Simulation summary

r2SCAN meta-GGA predicts that Zn13Rh2 (space group P-1, #2) has a calculated energy gap of 0.0 eV.
HSE06 hybrid DFT gives Mg4CsSb2O6F7 (space group P312, #149) a calculated energy gap of 5.0 eV.